{"compound": "BiInS2", "space_group": "P3m1", "method": "r²SCAN+rVV10", "electrostatic potential step across the monolayer [eV]": 3.14, "single-layer thickness (outermost atoms, center to center) [angstrom]": 5.40, "relaxation strain of the exfoliated layer [%]": 1.1, "d_interlayer (bulk) [angstrom]": 8.29, "shortest interatomic distance between layers [angstrom]": 3.50}